Simulation summary

cubic NbCsI6 (space group F-43m) | r²SCAN+rVV10 | cell volume (32 atoms): 1471 Å³
tetragonal CdBa2Te2F2 (space group P-4m2) | PBEsol+D3 | unit cell volume: 190.2 Å³ | number of formula units Z: 1
rhombohedral MgThAs2 (space group R-3m) | DFT-r2SCAN | conventional cell volume (hexagonal axes): 297.5 Å³ | number of formula units Z: 3
tetragonal WVTi2N2 (space group P4mm) | DFT-PBEsol | cell volume: 71.26 Å³ | number of atoms in the cell: 6
Nb4TiSe8Te2 (space group P3m1) | r²SCAN+rVV10 | unit cell volume: 346.4 Å³ | number of atoms in the cell: 15
ZnHfO3 (space group R-3) | SevenNet-0 (machine-learned potential) | conventional cell volume (hexagonal axes, 30 atoms): 355.8 Å³
rhombohedral Cu3C (space group R-3c) | PET-OMat-S (machine-learned potential) | unit cell volume (hexagonal axes, 24 atoms): 274.9 Å³
kagome iron monostannide | DFT-r2SCAN | unit cell volume: 110.0 Å³ | number of formula units Z: 3